Simulation summary

## Zr3Ni4As2Sb2 (I-42m, tetragonal)
HSE06 results
unit cell volume: 407.7 Å³
number of atoms in the cell: 22
volume per atom: 18.53 Å³

## CoAg2 (Fm-3m, cubic)
EAM (force field) results
unit cell volume (12 atoms): 212.3 Å³
volume per atom: 17.69 Å³

## Ga2O3 (gallia) (Immm, orthorhombic)
r2SCAN+U results
unit cell volume (10 atoms): 102.2 Å³

## Cu2CdBS3Br (Pmn21, orthorhombic)
HSE06 results
unit cell volume (Z = 2): 309.0 Å³